First-principles data

r²SCAN with HSE06 band edges predicts that N on the As site (N$_\text{As}$) in monoclinic zinc diarsenide (4e site, x = 0.07, y = 0.74, z = 0.89, in the growth limit that most favours the defect) has a formation energy with Fermi level at valence band top (charge +2) of 2.73 eV, a formation energy with Fermi level at valence band top (charge +1) of 2.24 eV, a formation energy with Fermi level at valence band top (charge 0) of 2.01 eV and a formation energy with Fermi level at valence band top (charge -2) of 4.59 eV.
r2SCAN predicts that Nb$_7$Ge (Pm$\bar{3}$) has a calculated band gap of 0.0 eV.